Computed values

| Crystal | Symmetry | Case | Method | Remark | Result |
|---|---|---|---|---|---|
| monoclinic zirconia | - | C incorporated on the O sublattice paired with Si incorporated on the Zr sublattice (CO–SiZr) | DFT (r2SCAN) | - | metastable trap level Et − Ev (+2/+1) 2.59 eV; metastable trap level Et − Ev (+1/0) 2.87 eV; metastable acceptor ionization energy (0/-1) 2.56 eV; metastable trap level Et − Ev (-1/-2) 2.59 eV |
| Si2N2O | Cmc21 | C on N's site next to P on Si's site | DFT (r2SCAN) | - | metastable acceptor ionization energy (0/-1) 5.55 eV; metastable trap level Et − Ev (-1/-2) 4.34 eV |
| rutile germanium dioxide | No. 136 | N incorporated on the O sublattice paired with Si incorporated on the Ge sublattice (NO–SiGe) | PBE0 | N_O–Si_Ge(+4) has rearranged away from the named sites | metastable trap level Et − Ev (+4/+3) 1.19 eV |
| β-Si3N4 | P63/m | vacancy of Si next to interstitial O | DFT (r2SCAN) | v_Si–O_i(0) can rearrange into a lower defect; v_Si–O_i can rearrange into a lower defect | metastable trap level Et − Ev (+1/0) -0.07 eV |
| α-quartz silica | No. 154 | S incorporated on the O sublattice paired with a native O interstitial (S_O–O_i) | DFT (r2SCAN) | - | metastable acceptor ionization energy (0/-1) 4.49 eV; metastable trap level Et − Ev (-1/-2) 4.11 eV |
| zinc-blende GaSb | F-43m | Be on Ga's site next to a vacancy of Sb | hybrid DFT (HSE06) | - | metastable trap level Et − Ev (+2/+1) 0.29 eV; metastable trap depth Ec − Et (+2/+1) 0.47 eV; metastable acceptor ionization energy (0/-1) 0.66 eV; metastable trap depth Ec − Et (0/-1) 0.09 eV |
| hafnium oxide | No. 29 | Mg incorporated on the Hf sublattice paired with a H interstitial (Mg_Hf–H_i) | DFT (r2SCAN) | - | metastable acceptor ionization energy (0/-1) 0.22 eV; metastable trap level Et − Ev (-1/-2) 4.96 eV; metastable trap level Et − Ev (-2/-3) 2.40 eV |
| anatase (titanium dioxide) | - | Al incorporated on the Ti sublattice paired with N incorporated on the O sublattice (AlTi–NO) | DFT (r2SCAN) | Al_Ti–N_O(+6) may not be converged | metastable trap level Et − Ev (+6/+5) 1.79 eV |
| indium phosphide | - | C incorporated on the P sublattice paired with Cd incorporated on the In sublattice (CP–CdIn) | DFT (r2SCAN) | C_P–Cd_In(+2) can rearrange into a lower defect; the host may rearrange around C_P–Cd_In(+2); C_P–Cd_In can rearrange into a lower defect | metastable trap level Et − Ev (+2/+1) -0.02 eV |
| wurtzite AlN | P63mc | interstitial H next to interstitial H | hybrid DFT (HSE06) | - | metastable trap level Et − Ev (-1/-2) 2.87 eV; metastable trap depth Ec − Et (-1/-2) 2.73 eV |
| alpha-Al2O3 | R-3c | F on O's site next to interstitial O | DFT (r2SCAN) | the host may rearrange around F_O–O_i(+1); F_O–O_i(0) has rearranged away from the named sites | metastable trap level Et − Ev (+1/0) 2.20 eV |
| zinc blende Si0.5Ge0.5 | - | Sn incorporated on the Ge sublattice paired with a H interstitial (Sn_Ge–H_i), an ordered alloy | DFT (r2SCAN) | Sn_Ge–H_i(+1) can rearrange into a lower defect | metastable trap level Et − Ev (+1/0) 0.31 eV |
| zinc telluride | - | Cl incorporated on the Te sublattice paired with Cl incorporated on the Te sublattice (ClTe–ClTe) | DFT (r2SCAN) | the host may rearrange around Cl_Te–Cl_Te(-2) | metastable trap level Et − Ev (-1/-2) 1.52 eV |